{"formula": "LaY4AlO9", "sg": "Cm", "xc": "r2SCAN meta-GGA", "volume of the conventional unit cell [Å³]": 413.2, "number of atoms in the cell": 30, "volume per atom [Å³]": 13.77}
{"formula": "GeO", "sg": "Pnma", "xc": "rev-vdW-DF2", "volume of the conventional unit cell (8 atoms) [Å³]": 128.8}
{"formula": "CsScSe2", "sg": "P-3m1", "xc": "DFT (PBEsol)", "volume of the conventional unit cell (4 atoms) [Å³]": 113.1}
{"formula": "Ti2BaO5", "sg": "C2, monoclinic", "xc": "Hartree-Fock", "volume of the conventional unit cell (48 atoms) [Å³]": 623.6}
{"formula": "NaI2", "sg": "C2/m", "xc": "r2SCAN meta-GGA", "volume of the conventional unit cell [Å³]": 474.3, "number of formula units Z": 4, "volume per atom [Å³]": 39.52}
{"formula": "CaSrNI", "sg": "P-3m1, trigonal", "xc": "SG4", "volume of the conventional unit cell [Å³]": 192.4, "number of atoms in the cell": 8}
{"formula": "InCu5Sb", "sg": "P4/mmm, tetragonal", "xc": "HSE06 hybrid DFT", "volume of the conventional unit cell (Z = 1) [Å³]": 111.2}
{"formula": "cubic TiCaO3", "xc": "DFT (PBE)", "volume of the conventional unit cell [Å³]": 58.78, "number of formula units Z": 1}